First-principles data

| Formula | Space group | System | Functional | Remark | Zero-phonon line (ZPL) for electron capture at q = 0 [eV] | E_rel (e⁻ capture at q = 0) [eV] | Emission maximum assuming radiative electron capture by a center of charge 0 [eV] | Luminescence band width at 300 K for capture of an electron by the defect with charge 0 [eV] |
|---|---|---|---|---|---|---|---|---|
| CuAlSeS | I212121 | N on Se's site | r2SCAN with HSE06 band edges | further charges may be stable | 2.03 | 0.15 | 1.88 | 0.21 |